With r2SCAN+rVV10, we obtain for a-Te0.73Ge0.27 (remark: a learned potential made the glass) a density of 5.37 g/cm³. With r²SCAN, we obtain for Ti4Ta2Si3C3 (space group C2/c, No. 15) a mean interband ε2 from 800 to 2500 nm of 24. With PBEsol, we obtain for Y2Pt2In (space group P4/mbm, No. 127) (-1.5% biaxial strain in the (001) plane) a volume of 21 Å³ per atom. Calculations on Cu3Au-type Zr3In with isotropic Eliashberg theory in r2SCAN yield a superconducting temperature by isotropic Eliashberg theory of 0.4 K.